Calculated properties

Ag₃Cd₂O₆Ru (space group C2/m) was studied in r²SCAN, where its field gradient Vzz (Cd) equals 6.71 ×10²¹ V/m², its field gradient's asymmetry (Cd) equals 0.01, its field gradient Vzz (Ru) equals 2.76 ×10²¹ V/m², its field gradient's asymmetry (Ru) equals 0.01, its quadrupole coupling size (Ru) equals 30.7 MHz and its highest NQR line (Ru) equals 9.21 MHz.
Pt₄Sr₂Zn₅ (space group Fmmm) was studied in r²SCAN, where its field gradient Vzz (Sr) equals 9.87 ×10²¹ V/m², its field gradient's asymmetry (Sr) equals 0.24, its quadrupole coupling size (Sr) equals 72.8 MHz and its highest NQR line (Sr) equals 12.1 MHz.
AgBa₄Pt (space group P4/mmm) was studied in r²SCAN, where its field gradient Vzz (Ba) equals 1.74 ×10²¹ V/m², its field gradient's asymmetry (Ba) equals 0.72, its quadrupole coupling size (Ba) equals 9.94 MHz, its highest NQR line (Ba) equals 5.38 MHz and its field gradient's asymmetry (Ag) equals 0.00.
Ru(NH3)4(HSO3)2 (space group P21/c) was studied in r²SCAN+rVV10, where its field gradient Vzz (Ru) equals -1.65 ×10²¹ V/m², its field gradient's asymmetry (Ru) equals 0.58, its quadrupole coupling size (Ru) equals 18.4 MHz, its highest NQR line (Ru) equals 5.20 MHz, its field gradient Vzz (S) equals -15.7 ×10²¹ V/m² and its field gradient's asymmetry (S) equals 0.45.
Within r²SCAN, ScAu3Al7 (space group R-3c) is found to have a field gradient Vzz (Sc) of 0.87 ×10²¹ V/m², a field gradient's asymmetry (Sc) of 0.00, a quadrupole coupling size (Sc) of 4.65 MHz and a highest NQR line (Sc) of 0.997 MHz.
Cl₂In₂N (space group C2/m) was studied in r²SCAN+rVV10, where its field gradient Vzz (N) equals -11.0 ×10²¹ V/m², its field gradient's asymmetry (N) equals 0.02, its quadrupole coupling size (N) equals 5.46 MHz and its highest NQR line (N) equals 4.12 MHz.
Within r²SCAN, Ag₂CaGa₅ (space group Immm) is found to have a field gradient Vzz (Ca) of 0.79 ×10²¹ V/m², a field gradient's asymmetry (Ca) of 0.97, a quadrupole coupling size (Ca) of 0.782 MHz, a highest NQR line (Ca) of 0.150 MHz, a field gradient Vzz (Ag) of 4.60 ×10²¹ V/m² and a field gradient's asymmetry (Ag) of 0.12.
Within r²SCAN+rVV10, C₆H₂PO₂F₅ (space group P2₁) is found to have a field gradient Vzz (P) of -3.84 ×10²¹ V/m² and a field gradient's asymmetry (P) of 0.94.